{"compound": "Cu2GaAlTe4", "space_group": "I-42m", "system": "electrons", "method": "r2SCAN + spin-orbit coupling", "remark": "The undoped crystal's own electrons and holes change the coefficient by 10 μV/K or more up to 10¹⁸ per cm³ at 600 K and up to 10¹⁹ at 900 K, and the second set's often at heavier doping and lower temperature too. Those values hang on the gap, and on giving electrons and holes the same relaxation time. r2SCAN usually makes a gap too narrow. HSE06 gives these bands a gap of 0.88 eV", "peak relaxation-time-normalized power factor at 600 K with S at least 100 μV K⁻¹ in absolute value [×10¹⁰ W/(m K² s)]": 13, "peak relaxation-time-normalized power factor at 900 K with S at least 100 μV K⁻¹ in absolute value [×10¹⁰ W/(m K² s)]": 26}
{"compound": "antipolar orthorhombic zirconium oxide", "system": "electron carriers", "method": "r2SCAN + spin-orbit coupling", "(PF/τ)_max (300 K) [×10¹⁰ W/(m K² s)]": 16, "(PF/τ)_max (600 K) [×10¹⁰ W/(m K² s)]": 37, "(PF/τ)_max (900 K) [×10¹⁰ W/(m K² s)]": 49}
{"compound": "KC6O3NH2Cl2", "space_group": "P-1, #2", "system": "electron carriers", "method": "HSE06 + spin-orbit coupling", "remark": "The electrons are so heavy that they may hop rather than move in bands, which the calculation assumes", "(PF/τ)_max (300 K) [×10¹⁰ W/(m K² s)]": 3.0, "(PF/τ)_max (600 K) [×10¹⁰ W/(m K² s)]": 2.7, "(PF/τ)_max (900 K) [×10¹⁰ W/(m K² s)]": 2.1}
{"compound": "Ca2P2O7·2H2O", "space_group": "P-1", "system": "electrons", "method": "r2SCAN + spin-orbit coupling", "(PF/τ)_max (300 K) [×10¹⁰ W/(m K² s)]": 3.0, "(PF/τ)_max (600 K) [×10¹⁰ W/(m K² s)]": 8.5, "(PF/τ)_max (900 K) [×10¹⁰ W/(m K² s)]": 15}
{"compound": "Y2MgPtO6", "space_group": "P21/c", "system": "electrons", "method": "HSE06 + spin-orbit coupling", "(PF/τ)_max (300 K) [×10¹⁰ W/(m K² s)]": 13, "(PF/τ)_max (600 K) [×10¹⁰ W/(m K² s)]": 24, "(PF/τ)_max (900 K) [×10¹⁰ W/(m K² s)]": 27}
{"compound": "Zn2Si2AsP3", "space_group": "C2, #5", "system": "hole carriers", "method": "HSE06 + spin-orbit coupling", "peak relaxation-time-normalized power factor at room temperature with S at least 100 μV K⁻¹ in absolute value [×10¹⁰ W/(m K² s)]": 12}
{"compound": "YCu2ScO2Se2", "space_group": "P4mm, #99", "system": "hole carriers", "method": "r2SCAN + spin-orbit coupling", "remark": "The undoped crystal's own electrons and holes change the coefficient by 10 μV/K or more up to 10¹⁸ per cm³ at 900 K, and the second set's often at heavier doping and lower temperature too. Those values hang on the gap, and on giving electrons and holes the same relaxation time. r2SCAN usually makes a gap too narrow. HSE06 gives these bands a gap of 2.10 eV", "(PF/τ)_max (300 K) [×10¹⁰ W/(m K² s)]": 21, "(PF/τ)_max (600 K) [×10¹⁰ W/(m K² s)]": 48, "(PF/τ)_max (900 K) [×10¹⁰ W/(m K² s)]": 61}
{"compound": "Er2O2(CN2)", "space_group": "P-3m1", "system": "electrons", "method": "r2SCAN + spin-orbit coupling", "(PF/τ)_max (300 K) [×10¹⁰ W/(m K² s)]": 3.8, "(PF/τ)_max (600 K) [×10¹⁰ W/(m K² s)]": 14, "(PF/τ)_max (900 K) [×10¹⁰ W/(m K² s)]": 28}
{"compound": "MgSb2Se4", "space_group": "C2/m", "system": "holes", "method": "r2SCAN + spin-orbit coupling", "remark": "The undoped crystal's own electrons and holes change the coefficient by 10 μV/K or more up to 10¹⁸ per cm³ at 900 K, and the second set's often at heavier doping and lower temperature too. Those values hang on the gap, and on giving electrons and holes the same relaxation time. r2SCAN usually makes a gap too narrow. HSE06 gives these bands a gap of 1.21 eV", "(PF/τ)_max (300 K) [×10¹⁰ W/(m K² s)]": 5.9, "(PF/τ)_max (600 K) [×10¹⁰ W/(m K² s)]": 17, "(PF/τ)_max (900 K) [×10¹⁰ W/(m K² s)]": 32}
{"compound": "FeGeS", "space_group": "P21/c, #14", "system": "hole carriers", "method": "r2SCAN + spin-orbit coupling", "remark": "The undoped crystal's own electrons and holes change the coefficient by 10 μV/K or more up to 10¹⁹ per cm³ at 600 K and up to 10²⁰ at 900 K, and the second set's often at heavier doping and lower temperature too. Those values, of which some even have their sign reversed, hang on the gap, and on giving electrons and holes the same relaxation time. r2SCAN usually makes a gap too narrow", "(PF/τ)_max (300 K) [×10¹⁰ W/(m K² s)]": 24, "(PF/τ)_max (600 K) [×10¹⁰ W/(m K² s)]": 33, "(PF/τ)_max (900 K) [×10¹⁰ W/(m K² s)]": 33}
{"compound": "CdP4", "space_group": "P21/c", "system": "holes", "method": "r2SCAN + spin-orbit coupling", "remark": "The undoped crystal's own electrons and holes change the coefficient by 10 μV/K or more up to 10¹⁹ per cm³ at 900 K, and the second set's often at heavier doping and lower temperature too. Those values hang on the gap, and on giving electrons and holes the same relaxation time. r2SCAN usually makes a gap too narrow. HSE06 gives these bands a gap of 1.03 eV", "peak relaxation-time-normalized power factor at room temperature with S at least 100 μV K⁻¹ in absolute value [×10¹⁰ W/(m K² s)]": 3.4}
{"compound": "Ag2BeGeSe4", "space_group": "I-4, #82", "system": "hole carriers", "method": "HSE06 + spin-orbit coupling", "(PF/τ)_max (300 K) [×10¹⁰ W/(m K² s)]": 17, "(PF/τ)_max (600 K) [×10¹⁰ W/(m K² s)]": 40, "(PF/τ)_max (900 K) [×10¹⁰ W/(m K² s)]": 54}
{"compound": "N2O4 (nitrogen tetroxide)", "space_group": "P-1, #2", "system": "hole carriers", "method": "HSE06 + spin-orbit coupling", "(PF/τ)_max (300 K) [×10¹⁰ W/(m K² s)]": 24, "(PF/τ)_max (600 K) [×10¹⁰ W/(m K² s)]": 47, "(PF/τ)_max (900 K) [×10¹⁰ W/(m K² s)]": 63}
{"compound": "Cu3AsO4", "space_group": "I-42m, #121", "system": "electron carriers", "method": "r2SCAN + spin-orbit coupling", "remark": "The undoped crystal's own electrons and holes change the coefficient by 10 μV/K or more up to 10²⁰ per cm³ at 300 K, up to 10²¹ at 600 K and up to 10²¹ at 900 K, and the second set's often at heavier doping and lower temperature too. Those values hang on the overlap, and on giving electrons and holes the same relaxation time. r2SCAN can close a real gap. HSE06 gives these bands a gap of 0.39 eV", "(PF/τ)_max (300 K) [×10¹⁰ W/(m K² s)]": 4.2, "(PF/τ)_max (600 K) [×10¹⁰ W/(m K² s)]": 11, "(PF/τ)_max (900 K) [×10¹⁰ W/(m K² s)]": 19}
{"compound": "CsCu2Sc3Te6", "space_group": "C2/m, #12", "system": "hole carriers", "method": "r2SCAN + spin-orbit coupling", "remark": "The undoped crystal's own electrons and holes change the coefficient by 10 μV/K or more up to 10¹⁹ per cm³ at 300 K, up to 10¹⁹ at 600 K and up to 10²⁰ at 900 K, and the second set's often at heavier doping and lower temperature too. Those values hang on the gap, and on giving electrons and holes the same relaxation time. r2SCAN usually makes a gap too narrow. HSE06 gives these bands a gap of 0.47 eV", "(PF/τ)_max (300 K) [×10¹⁰ W/(m K² s)]": 2.7, "(PF/τ)_max (600 K) [×10¹⁰ W/(m K² s)]": 6.4, "(PF/τ)_max (900 K) [×10¹⁰ W/(m K² s)]": 11}
{"compound": "Sr3Lu4O9", "space_group": "R3, #146", "system": "electron carriers", "method": "r2SCAN + spin-orbit coupling", "(PF/τ)_max (300 K) [×10¹⁰ W/(m K² s)]": 2.7, "(PF/τ)_max (600 K) [×10¹⁰ W/(m K² s)]": 7.3, "(PF/τ)_max (900 K) [×10¹⁰ W/(m K² s)]": 13}
{"compound": "Sc2GeTe4", "space_group": "C2/m", "system": "holes", "method": "r2SCAN + spin-orbit coupling", "remark": "The undoped crystal's own electrons and holes change the coefficient by 10 μV/K or more up to 10¹⁹ per cm³ at 600 K and up to 10²⁰ at 900 K, and the second set's often at heavier doping and lower temperature too. Those values, of which some even have their sign reversed, hang on the gap, and on giving electrons and holes the same relaxation time. r2SCAN usually makes a gap too narrow. HSE06 gives these bands a gap of 0.66 eV", "(PF/τ)_max (300 K) [×10¹⁰ W/(m K² s)]": 7.2, "(PF/τ)_max (600 K) [×10¹⁰ W/(m K² s)]": 23, "(PF/τ)_max (900 K) [×10¹⁰ W/(m K² s)]": 40}
{"compound": "Ba3YRhO6", "space_group": "R-3c, #167", "system": "hole carriers", "method": "HSE06 + spin-orbit coupling", "remark": "The holes are so heavy that they may hop rather than move in bands, which the calculation assumes", "(PF/τ)_max (300 K) [×10¹⁰ W/(m K² s)]": 7.5, "(PF/τ)_max (600 K) [×10¹⁰ W/(m K² s)]": 9.1, "(PF/τ)_max (900 K) [×10¹⁰ W/(m K² s)]": 10}
{"compound": "MgTiN2", "space_group": "R-3m", "system": "electrons", "method": "HSE06 + spin-orbit coupling", "(PF/τ)_max (300 K) [×10¹⁰ W/(m K² s)]": 12, "(PF/τ)_max (600 K) [×10¹⁰ W/(m K² s)]": 33, "(PF/τ)_max (900 K) [×10¹⁰ W/(m K² s)]": 59}
{"compound": "SrTiSi2O7", "space_group": "Cmcm, #63", "system": "hole carriers", "method": "HSE06 + spin-orbit coupling", "(PF/τ)_max (300 K) [×10¹⁰ W/(m K² s)]": 15, "(PF/τ)_max (600 K) [×10¹⁰ W/(m K² s)]": 26, "(PF/τ)_max (900 K) [×10¹⁰ W/(m K² s)]": 30}
{"compound": "eta-Ta2N3", "system": "hole carriers", "method": "HSE06 + spin-orbit coupling", "(PF/τ)_max (300 K) [×10¹⁰ W/(m K² s)]": 0.62, "(PF/τ)_max (600 K) [×10¹⁰ W/(m K² s)]": 2.1, "(PF/τ)_max (900 K) [×10¹⁰ W/(m K² s)]": 4.5}
{"compound": "Li2MgSi", "space_group": "P-43m, #215", "system": "hole carriers", "method": "r2SCAN + spin-orbit coupling", "remark": "The undoped crystal's own electrons and holes change the coefficient by 10 μV/K or more up to 10¹⁹ per cm³ at 600 K and up to 10²⁰ at 900 K, and the second set's often at heavier doping and lower temperature too. Those values hang on the gap, and on giving electrons and holes the same relaxation time. r2SCAN usually makes a gap too narrow. HSE06 gives these bands a gap of 0.49 eV", "(PF/τ)_max (300 K) [×10¹⁰ W/(m K² s)]": 37, "(PF/τ)_max (600 K) [×10¹⁰ W/(m K² s)]": 77, "(PF/τ)_max (900 K) [×10¹⁰ W/(m K² s)]": 120}
{"compound": "BaCa2Si3O9", "space_group": "P-1, #2", "system": "electron carriers", "method": "HSE06 + spin-orbit coupling", "(PF/τ)_max (300 K) [×10¹⁰ W/(m K² s)]": 2.8, "(PF/τ)_max (600 K) [×10¹⁰ W/(m K² s)]": 7.5, "(PF/τ)_max (900 K) [×10¹⁰ W/(m K² s)]": 14}
{"compound": "stannite Cu2CdSiTe4", "space_group": "I-42m, #121", "system": "hole carriers", "method": "r2SCAN + spin-orbit coupling", "remark": "The undoped crystal's own electrons and holes change the coefficient by 10 μV/K or more up to 10¹⁸ per cm³ at 600 K and up to 10¹⁹ at 900 K, and the second set's often at heavier doping and lower temperature too. Those values hang on the gap, and on giving electrons and holes the same relaxation time. r2SCAN usually makes a gap too narrow. HSE06 gives these bands a gap of 1.10 eV", "peak relaxation-time-normalized power factor at 600 K with S at least 100 μV K⁻¹ in absolute value [×10¹⁰ W/(m K² s)]": 17}
{"compound": "Rb2PtF6 (rubidium hexafluoroplatinate(IV))", "space_group": "P-3m1, #164", "system": "hole carriers", "method": "HSE06 + spin-orbit coupling", "remark": "The holes are so heavy that they may hop rather than move in bands, which the calculation assumes", "(PF/τ)_max (300 K) [×10¹⁰ W/(m K² s)]": 2.6, "(PF/τ)_max (600 K) [×10¹⁰ W/(m K² s)]": 1.5, "(PF/τ)_max (900 K) [×10¹⁰ W/(m K² s)]": 1.0}
{"compound": "InAlS2", "space_group": "C2/c, #15", "system": "electron carriers", "method": "r2SCAN + spin-orbit coupling", "remark": "The undoped crystal's own electrons and holes change the coefficient by 10 μV/K or more up to 10¹⁸ per cm³ at 900 K, and the second set's often at heavier doping and lower temperature too. Those values hang on the gap, and on giving electrons and holes the same relaxation time. r2SCAN usually makes a gap too narrow. HSE06 gives these bands a gap of 0.92 eV", "peak relaxation-time-normalized power factor at 600 K with S at least 100 μV K⁻¹ in absolute value [×10¹⁰ W/(m K² s)]": 9.4, "peak relaxation-time-normalized power factor at 900 K with S at least 100 μV K⁻¹ in absolute value [×10¹⁰ W/(m K² s)]": 20}
{"compound": "cubic trisodium bismuthide", "system": "hole carriers", "method": "r2SCAN + spin-orbit coupling", "remark": "The undoped crystal's own electrons and holes change the coefficient by 10 μV/K or more up to 10¹⁹ per cm³ at 300 K, up to 10²⁰ at 600 K and up to 10²⁰ at 900 K, and the second set's often at heavier doping and lower temperature too. Those values, of which some even have their sign reversed, hang on the gap, and on giving electrons and holes the same relaxation time. r2SCAN can close a real gap. HSE06 gives these bands no gap", "peak relaxation-time-normalized power factor at room temperature with S at least 100 μV K⁻¹ in absolute value [×10¹⁰ W/(m K² s)]": 6.5, "peak relaxation-time-normalized power factor at 600 K with S at least 100 μV K⁻¹ in absolute value [×10¹⁰ W/(m K² s)]": 25}